Computed values

[r2SCAN+rVV10, against HSE06's band edges] monoclinic Ba3In2P4 (C2/c, monoclinic), interstitial hydrogen (H_i): defect's deepest level, from the nearer band edge = 0.77 eV, defect's donor level, below the conduction-band bottom = 1.05 eV, defect's acceptor level, above the valence-band top = 0.77 eV, formation energy of interstitial H⁺ at the valence-band top = 0.30 eV
[r2SCAN, against HSE06's band edges] orthorhombic Ti3W2O12 (Pbcn, orthorhombic), interstitial magnesium (Mg_i): defect's deepest level, from the nearer band edge = 0.54 eV
[r2SCAN, against HSE06's band edges] monoclinic Mg3Al2N4 (C2/c, monoclinic), lithium-for-magnesium substitution (Li_Mg): defect's deepest level, from the nearer band edge = 0.69 eV, defect's acceptor level, above the valence-band top = 0.69 eV